Q: What does r²SCAN+rVV10 with HSE06 band edges give for Rh(001) on KMgF3(110) (cubic perovskite structure)?
A: The n-type SBH is 3.83 eV.

Task: estimate the r²SCAN+rVV10 with HSE06 band edges result for the Ni(111)/scheelite-type CaMoO₄(112) interface.
Answer: n-type SBH 0.74 eV

Q: What does r²SCAN with HSE06 band edges give for Y₂In on a c-BN(001) substrate (remark: this method failed its lab check)?
A: The n-type SBH is 3.28 eV and the p-type SBH is 2.51 eV.

Q: What does r²SCAN with hybrid band edges give for the a-Tb₀.₇La₀.₃O₁.₅/GaN interface (remark: a learned potential made the glass; this method failed a lab check: barrier for electrons; 4f levels left out)?
A: The ΔEc (Tb₀.₇La₀.₃O₁.₅ relative to GaN) is 1.801 eV.

Q: What does r²SCAN+rVV10 with HSE06 band edges give for the HfN(100)/Li₂AgSb(110) contact (remark: this method failed a lab check: a barrier's change between two metals on one substrate)?
A: The n-type SBH is 0.99 eV and the p-type SBH is -0.32 eV.

Task: estimate the r²SCAN with HSE06 band edges result for Ti₃Sb on a H-terminated diamond(110) substrate (remark: this method failed its lab check).
Answer: n-type SBH 4.92 eV and p-type SBH 0.38 eV

Q: What does r²SCAN with hybrid band edges give for the a-MgO/InAs interface (remark: a learned potential made the glass; this method failed its lab check)?
A: The ΔEc (MgO relative to InAs) is 2.989 eV and the ΔEv (barrier for holes) is 2.435 eV.

Task: estimate the r²SCAN+rVV10 with HSE06 band edges result for the Cr₂AlC(0001)/AlN(112̄0) contact (remark: this method failed a lab check: a barrier's change between two metals on one substrate).
Answer: n-type SBH 3.04 eV and p-type SBH 2.61 eV

Q: What does r²SCAN+rVV10 with HSE06 band edges give for Cmcm Pd3Te2(110) on R-3m SrUO4(01-12) (remark: this method failed a lab check: a barrier's change between two metals on one substrate)?
A: The n-type SBH is 0.63 eV and the p-type SBH is 2.74 eV.

Q: What does r²SCAN with HSE06 band edges give for ZrSi on a BeTe(001) substrate (remark: this method failed a lab check: a barrier's change between two contacts on one III–V crystal; this method failed a lab check: a barrier's change between two nitrides or other such compounds on Si or Ge)?
A: The n-type SBH is 1.55 eV and the p-type SBH is 0.85 eV.

Q: What does r²SCAN+rVV10 with HSE06 band edges give for the Ta₃Al₂C(100)/SrO(100) contact (remark: this method failed a lab check: a barrier's change between two metals on one substrate)?
A: The n-type SBH is 0.684 eV and the p-type SBH is 4.09 eV.

Q: What does r²SCAN+rVV10 with HSE06 band edges give for the ML SnSe/Y(0001) interface (remark: the sheet didn't stay whole; this method failed a lab check: a barrier's change between two contacts, against spectra)?
A: The n-type SBH is 0.744 eV and the p-type SBH is 0.802 eV.

Q: What does r²SCAN+rVV10 with HSE06 band edges give for the ML WS₂/TaN(100) interface (remark: this method failed a lab check: a barrier's change between two contacts, against spectra)?
A: The n-type SBH is 0.365 eV and the p-type SBH is 1.70 eV.

Task: estimate the r²SCAN with HSE06 band edges result for Mo₂C on an InAlP₂(001) substrate (remark: this method failed a lab check: a barrier's change between two contacts on one III–V crystal; this method failed a lab check: a barrier's change between two nitrides or other such compounds on Si or Ge).
Answer: n-type SBH 1.10 eV and p-type SBH 1.13 eV

Task: estimate the r²SCAN+rVV10 with HSE06 band edges result for the MoSi₂(001)/Si₂CN₄(100) contact (remark: this method failed a lab check: a barrier's change between two metals on one substrate).
Answer: n-type SBH 2.98 eV and p-type SBH 2.79 eV

Q: What does r²SCAN+rVV10 with HSE06 band edges give for the Pm(0001)/Cu₂ZnGeSe₄(101) contact (remark: this method failed a lab check: a barrier's change between two metals on one substrate; 4f levels left out)?
A: The n-type SBH is -0.02 eV and the p-type SBH is 0.82 eV.